Simulation summary

Q: What does PBEsol give for HfWTi2C4 (Pmmm) (remark: without LO-TO splitting)?
A: The maximum zone-center phonon frequency (no LO-TO splitting) is 727 cm-1.

Q: What does optB88-vdW give for GeS (#31) (remark: without LO-TO splitting)?
A: The maximum zone-center phonon frequency (no LO-TO splitting) is 215 cm-1.

Q: What does PET-OMat-S (machine-learned potential) give for NiGa2Se4 (#82) (remark: without LO-TO splitting)?
A: The maximum zone-center phonon frequency (no LO-TO splitting) is 229 cm-1.

Task: estimate the PBEsol result for BeHgZn2S4 (#160) (ε_[1-100] = -1.5%, uniaxial) (remark: without LO-TO splitting).
Answer: maximum zone-center phonon frequency (no LO-TO splitting) 592 cm-1

Q: What does HSE06 give for LiInTe2 (#164) (pressurized to 4 GPa) (remark: without LO-TO splitting)?
A: The maximum zone-center phonon frequency (no LO-TO splitting) is 288 cm-1.

Task: estimate the MACE-MPA-0 (machine-learned potential) result for LiHfNO (Pmmn) (remark: without LO-TO splitting).
Answer: maximum zone-center phonon frequency (no LO-TO splitting) 570 cm-1

Q: What does HSE06 give for Sr2AlNbO6 (I4/m) (remark: doubtful; without LO-TO splitting)?
A: The maximum zone-center phonon frequency (no LO-TO splitting) is 863 cm-1.

Task: estimate the r2SCAN+D3(BJ) result for GaBrI2 (#12) (pressurized to 3 GPa) (remark: without LO-TO splitting).
Answer: maximum zone-center phonon frequency (no LO-TO splitting) 293 cm-1

Q: What does PBEsol give for K3ScCl6 (#148) (ε_[0001] = +1.6%, uniaxial) (remark: without LO-TO splitting)?
A: The maximum zone-center phonon frequency (no LO-TO splitting) is 283 cm-1.

Task: estimate the Stillinger-Weber (force field) result for Cd3HgS2Te2 (P3m1) (+2% uniaxial strain along [0001], other dimensions held) (remark: without LO-TO splitting).
Answer: maximum zone-center phonon frequency (no LO-TO splitting) 344 cm-1

Task: estimate the MACE-MPA-0 (machine-learned potential) result for Ti3Cr3CN5 (#156) (remark: without LO-TO splitting).
Answer: maximum zone-center phonon frequency (no LO-TO splitting) 577 cm-1

Q: What does HSE06 give for ordered Ba0.5Sr0.5WO4 (#119) (remark: without LO-TO splitting)?
A: The maximum zone-center phonon frequency (no LO-TO splitting) is 990 cm-1.